DFT results

Pd3PtIn2Te6 [P-3m1] / HSE06 / calculated E_g: 0.00 eV
Al17O21N3 [P1], N self-interstitial / HSE06 / transition level ε(+/0) measured from the VBM: 2.26 eV / transition level ε(+/0) measured down from the CBM: 3.61 eV
Au2Zn8Sn [C2/m] / r²SCAN / V_zz at the Sn nucleus: 14.8 ×10²¹ V/m² / tin electric field gradient (EFG) asymmetry parameter: 0.08
Ca4Ce3NpN8 [R-3m] / r²SCAN / heat of formation: -1.52 eV per atom
Cs3K3Te2Se4 [P-62m] / r²SCAN+rVV10 / V/N: 41.8 A^3/atom
AsN9 [P2_1/c] / G0W0 from r²SCAN / calculated electronic energy gap E_g in the G0W0 approximation: 5.80 eV
zirconium disulfide [R-3m], vacant Zr site / r²SCAN+rVV10 with HSE06 band edges (remark: further charges may be stable) / ZPL for capture of a valence-band hole (initial charge state -2): 0.82 eV
CuPdF4 [P2_1/c] / r²SCAN and HSE06 / high-frequency relative permittivity: 2.81 / ionic dielectric constant: 1.67 / refractive index (RI): 1.68 / birefringence Δn: 0.196 / sub-bandgap reflectance: 0.064 / clamped-ion polarisability: 7.04 Å³ per formula unit
SrRuIr2Ga4 [R-3m] / r²SCAN / ruthenium 4d occupation number per atom: 7.5 / centroid of the occupied Ru 4d PDOS (E_F = 0): -2.24 eV / iridium 5d occupation number per atom: 8.1 / centroid of the occupied Ir 5d PDOS (E_F = 0): -2.61 eV / gallium 4s occupation number per atom: 1.1 / centroid of the occupied Ga 4s PDOS (E_F = 0): -6.92 eV
Ca4Ni4Ga [C2/m] / r²SCAN (remark: metallic, and in good metals electrons carry most of the heat) / bulk/shear modulus ratio: 2.00 / longitudinal sound velocity: 4.75 km/s / transverse sound velocity: 2.60 km/s / mean acoustic wave velocity: 2.90 km/s / characteristic Debye temperature Θ: 317 K / minimum lattice thermal conductivity: 0.75 W/(m K)
Y2MgSe [R-3m] / r²SCAN+rVV10 / V/N: 27.0 A^3/atom
Ni3Sn-type ZrNi3, Ni interstitial migration, path: the easiest / r²SCAN on a learned potential's paths / E_mig: 0.34 eV
monoclinic BiVO4(11-1) covered by NbB(010), coincidence cell 4 / r²SCAN+rVV10 / shortest nearest-neighbor distance across the interface: 1.99 Å / interfacial dipole: 0.200 eV
zirconia [Pca2_1], substitutional Na impurity at the Zr site, defect formation energy minimized over growth conditions / r²SCAN with HSE06 band edges (remark: further charges may be stable) / formation energy E_f of the defect with charge 0 for a Fermi level at the top of the valence band: 4.83 eV / formation energy E_f of the defect with charge -1 for a Fermi level at the top of the valence band: 5.89 eV / formation energy E_f of the defect with charge -2 for a Fermi level at the top of the valence band: 7.43 eV / formation energy E_f of the defect with charge -3 for a Fermi level at the top of the valence band: 8.69 eV
CuGeAsS [Pmn2_1] / r²SCAN / V/N: 20.1 A^3/atom
MgPbZn2Se2S2 [Cm] / PET-OMat-S+D3(BJ) (machine-learned potential) / heat of formation: -0.75 eV per atom